formula; space group; method; V/N [Å³/atom]
triclinic CdHg3S3Se; P1; MACE-MPA-0 (machine-learned potential); 28